Computed values

formula, symmetry, functional, remark, result
scheelite-type MoO₄Sr, -, PET-MAD-S 1.6 (machine-learned potential), -, cell volume V 350.4 Å³; number of atoms in the cell 24
InN₃ScY, P3m1, PBEsol, -, volume of the unit cell (12 atoms) 151.7 Å³
δ-Al₃Pd₂, -, HSE06, -, unit cell volume (5 atoms) 79.39 Å³
lithium niobate-type GeO₃Zn, -, SevenNet-l3i5+D3(BJ) (machine-learned potential), -, "unit cell volume (hexagonal axes, Z = 6) 293.1 Å³"
C₂TaTi, P4/mmm, PET-MAD-S 1.6 (machine-learned potential), -, unit cell volume (4 atoms) 42.71 Å³
AuCu₄Zr, F4̄3m, OFR2, -, volume of the unit cell 326.8 Å³; number of atoms in the cell 24; volume per atom 13.62 Å³
O₂₄Pb₇PdZr₈, Cm, B3LYP, -, conventional cell volume 1199 Å³; number of atoms in the cell 80; volume per atom 14.99 Å³
InGaS3, Cmc21, r2SCAN+rVV10, -, cell volume (20 atoms) 445.7 Å³
Cr₂Ir₈Ni, C2/m, r2SCAN, -, unit cell volume (Z = 2) 299.9 Å³; volume per atom 13.63 Å³
GaInSe₂, C2/m, HSE06+D3, -, unit cell volume 887.1 Å³; number of formula units Z 8
Cs3YNb2O8, P-3m1, SevenNet-l3i5 (machine-learned potential), -, unit cell volume 302.4 Å³; number of atoms in the cell 14
chalcopyrite CuInS₂, I4̄2d, r2SCAN+rVV10, -, conventional cell volume (16 atoms) 334.9 Å³; volume per atom 20.93 Å³
AtHO₃, P2₁2₁2₁, r2SCAN+D4, -, cell volume 219.6 Å³; number of formula units Z 4
CSe2, Pbcn, r2SCAN+D3(BJ), -, unit cell volume 355.8 Å³; number of atoms in the cell 12; volume per atom 29.65 Å³
Se₂Sn, P4₂/nmc, r2SCAN+rVV10, -, cell volume (Z = 2) 176.0 Å³; volume per atom 29.34 Å³
Ag2BiAsSe4, Imma, PBEsol, -, volume of the unit cell (Z = 4) 713.0 Å³
AsRhSb, P2₁/c, r2SCAN, -, volume of the unit cell 236.8 Å³; number of atoms in the cell 12
S₂Zr, Pca2₁, PET-MAD-S 1.6 (machine-learned potential), -, unit cell volume 242.9 Å³; number of atoms in the cell 12
MnFe5P, P4/mmm, PBEsol, doubtful, volume of the unit cell (7 atoms) 76.67 Å³
CaAgAs, P-62m, WC, -, volume of the unit cell 188.3 Å³; number of atoms in the cell 9
zinc-blende AsGa, -, revTPSS, -, cell volume V 182.5 Å³; number of formula units Z 4
Ba₂Na₂OTe₂, I4/mmm, r2SCAN+rVV10, -, unit cell volume 415.8 Å³; number of atoms in the cell 14; volume per atom 29.70 Å³
Ba2CdUO6, C2/m, r2SCAN, -, unit cell volume (20 atoms) 322.0 Å³
Co₂CrGa, P4/mmm, r2SCAN, -, unit-cell volume (Z = 1) 46.00 Å³
In₁₂IrO₂₈V₃, Cm, r2SCAN, -, cell volume V (88 atoms) 1060 Å³
Pt₅ScSi, P4/mmm, PBEsol, -, cell volume V 107.8 Å³; number of formula units Z 1; volume per atom 15.40 Å³
CdSSeZn, P3m1, PET-OMAD-S (machine-learned potential), -, unit cell volume 188.0 Å³; number of atoms in the cell 8; volume per atom 23.49 Å³
B₂Nb, Cmmm, PBEsol, -, conventional cell volume (6 atoms) 54.56 Å³; volume per atom 9.093 Å³
CdCu₂Sr, R3̄m, PBEsol, -, "cell volume (hexagonal axes, 12 atoms) 264.3 Å³"
BaBr₂O₂PbZn, Cm, r2SCAN+rVV10, -, conventional cell volume (Z = 2) 318.7 Å³; volume per atom 22.76 Å³
IrPt₃Si₄, Pm, PBE, -, cell volume 120.4 Å³; number of atoms in the cell 8
Hf3Ti2In, Cmmm, r2SCAN, -, cell volume V (12 atoms) 244.4 Å³